Simulation summary

crystal; space group; theory; result
Y3Au2Ga7; Cmmm, no. 65; r²SCAN; "ε2 at 0.5 eV excluding the intraband (Drude) term 47; ε2 at 0.75 eV excluding the intraband (Drude) term 46; ε2 at 1 eV excluding the intraband (Drude) term 39; ε2 at 1.25 eV excluding the intraband (Drude) term 32; ε2 at 1.5 eV excluding the intraband (Drude) term 29; ε2 at 2 eV excluding the intraband (Drude) term 22"
Y2GeS; I4_1/amd, no. 141; r²SCAN; "ε2 at 0.5 eV excluding the intraband (Drude) term 18; ε2 at 0.75 eV excluding the intraband (Drude) term 16; ε2 at 1 eV excluding the intraband (Drude) term 16; ε2 at 1.25 eV excluding the intraband (Drude) term 14; ε2 at 1.5 eV excluding the intraband (Drude) term 13; ε2 at 2 eV excluding the intraband (Drude) term 9.9"
Y3Ni2RhIn3; P-62m, no. 189; r²SCAN; "ε2 at 3 eV excluding the intraband (Drude) term 11; ε2 at 5 eV excluding the intraband (Drude) term 6.1"
Ni6Si2P; P-62m, no. 189; r²SCAN; "ε2 at 0.5 eV excluding the intraband (Drude) term 8.0; ε2 at 0.75 eV excluding the intraband (Drude) term 14; ε2 at 1 eV excluding the intraband (Drude) term 22; ε2 at 1.25 eV excluding the intraband (Drude) term 30; ε2 at 1.5 eV excluding the intraband (Drude) term 37; ε2 at 2 eV excluding the intraband (Drude) term 24"
B2 ScRh; Pm-3m, no. 221; r²SCAN; "ε2 at 3 eV excluding the intraband (Drude) term 5.9; ε2 at 5 eV excluding the intraband (Drude) term 13"
Fe2NiPt3; Cmmm; r²SCAN; "ε2 at 0.5 eV excluding the intraband (Drude) term 34; ε2 at 0.75 eV excluding the intraband (Drude) term 33; ε2 at 1 eV excluding the intraband (Drude) term 32; ε2 at 1.25 eV excluding the intraband (Drude) term 35; ε2 at 1.5 eV excluding the intraband (Drude) term 30; ε2 at 2 eV excluding the intraband (Drude) term 29"
Nd2Cu2Cd; P4/mbm, no. 127; r²SCAN; "ε2 at 3 eV excluding the intraband (Drude) term 12; ε2 at 5 eV excluding the intraband (Drude) term 6.0"
YAg3Al2; Cmcm, no. 63; r²SCAN; "ε2 at 3 eV excluding the intraband (Drude) term 13; ε2 at 5 eV excluding the intraband (Drude) term 6.2"
Au5InSi; P4/mmm, no. 123; r²SCAN; "ε2 at 3 eV excluding the intraband (Drude) term 8.6; ε2 at 5 eV excluding the intraband (Drude) term 5.1"
Mg6Pt2Ag; P-3m1, no. 164; r²SCAN; "ε2 at 3 eV excluding the intraband (Drude) term 7.9; ε2 at 5 eV excluding the intraband (Drude) term 3.8"
Sc2NiAl4Si2; I4/mmm; r²SCAN; "ε2 at 0.5 eV excluding the intraband (Drude) term 19; ε2 at 0.75 eV excluding the intraband (Drude) term 19; ε2 at 1 eV excluding the intraband (Drude) term 22; ε2 at 1.25 eV excluding the intraband (Drude) term 24; ε2 at 1.5 eV excluding the intraband (Drude) term 22; ε2 at 2 eV excluding the intraband (Drude) term 18"
CaMn4P12; Im-3, no. 204; r²SCAN; "ε2 at 0.5 eV excluding the intraband (Drude) term 49; ε2 at 0.75 eV excluding the intraband (Drude) term 27; ε2 at 1 eV excluding the intraband (Drude) term 10; ε2 at 1.25 eV excluding the intraband (Drude) term 8.8; ε2 at 1.5 eV excluding the intraband (Drude) term 7.9; ε2 at 2 eV excluding the intraband (Drude) term 12"
LaRhSi; Pnma, no. 62; r²SCAN; "ε2 at 3 eV excluding the intraband (Drude) term 16; ε2 at 5 eV excluding the intraband (Drude) term 11"
Cr3N2; R-3c; r²SCAN; "ε2 at 0.5 eV excluding the intraband (Drude) term 58; ε2 at 0.75 eV excluding the intraband (Drude) term 37; ε2 at 1 eV excluding the intraband (Drude) term 30; ε2 at 1.25 eV excluding the intraband (Drude) term 27; ε2 at 1.5 eV excluding the intraband (Drude) term 29; ε2 at 2 eV excluding the intraband (Drude) term 23"
Ba2Ag3InGe4; P-4m2; r²SCAN; "ε2 at 3 eV excluding the intraband (Drude) term 13; ε2 at 5 eV excluding the intraband (Drude) term 6.0"
Pd3Se4; Fd-3m, no. 227; r²SCAN; "ε2 at 0.5 eV excluding the intraband (Drude) term 42; ε2 at 0.75 eV excluding the intraband (Drude) term 46; ε2 at 1 eV excluding the intraband (Drude) term 33; ε2 at 1.25 eV excluding the intraband (Drude) term 33; ε2 at 1.5 eV excluding the intraband (Drude) term 31; ε2 at 2 eV excluding the intraband (Drude) term 20"
Y2C; P63/mmc; r²SCAN; "ε2 at 0.5 eV excluding the intraband (Drude) term 17; ε2 at 0.75 eV excluding the intraband (Drude) term 16; ε2 at 1 eV excluding the intraband (Drude) term 10; ε2 at 1.25 eV excluding the intraband (Drude) term 4.3; ε2 at 1.5 eV excluding the intraband (Drude) term 5.5; ε2 at 2 eV excluding the intraband (Drude) term 9.4"
Nb2W2Mo3; C2/m; r²SCAN; "ε2 at 0.5 eV excluding the intraband (Drude) term 60; ε2 at 0.75 eV excluding the intraband (Drude) term 36; ε2 at 1 eV excluding the intraband (Drude) term 36; ε2 at 1.25 eV excluding the intraband (Drude) term 34; ε2 at 1.5 eV excluding the intraband (Drude) term 30; ε2 at 2 eV excluding the intraband (Drude) term 25"
Pt5Cu2Al; Pbam, no. 55; r²SCAN; "ε2 at 3 eV excluding the intraband (Drude) term 11; ε2 at 5 eV excluding the intraband (Drude) term 5.6"
Sc3Te4; Pbam; r²SCAN+rVV10; "ε2 at 0.5 eV excluding the intraband (Drude) term 6.4; ε2 at 0.75 eV excluding the intraband (Drude) term 7.6; ε2 at 1 eV excluding the intraband (Drude) term 4.9; ε2 at 1.25 eV excluding the intraband (Drude) term 4.5; ε2 at 1.5 eV excluding the intraband (Drude) term 4.2; ε2 at 2 eV excluding the intraband (Drude) term 7.4"
Nb2Au3; I4/mmm, no. 139; r²SCAN; "ε2 at 0.5 eV excluding the intraband (Drude) term 105; ε2 at 0.75 eV excluding the intraband (Drude) term 50; ε2 at 1 eV excluding the intraband (Drude) term 30; ε2 at 1.25 eV excluding the intraband (Drude) term 23; ε2 at 1.5 eV excluding the intraband (Drude) term 21; ε2 at 2 eV excluding the intraband (Drude) term 15"
KCrBrCl2; P4/mmm, no. 123; r²SCAN+U+rVV10; "ε2 at 3 eV excluding the intraband (Drude) term 0.06; ε2 at 5 eV excluding the intraband (Drude) term 0.32"
La2NiGa7; P-4m2, no. 115; r²SCAN; "ε2 at 3 eV excluding the intraband (Drude) term 17; ε2 at 5 eV excluding the intraband (Drude) term 8.4"
CrMn2Ni; P4/mmm, no. 123; r²SCAN; "ε2 at 0.5 eV excluding the intraband (Drude) term 35; ε2 at 0.75 eV excluding the intraband (Drude) term 23; ε2 at 1 eV excluding the intraband (Drude) term 17; ε2 at 1.25 eV excluding the intraband (Drude) term 18; ε2 at 1.5 eV excluding the intraband (Drude) term 20; ε2 at 2 eV excluding the intraband (Drude) term 15"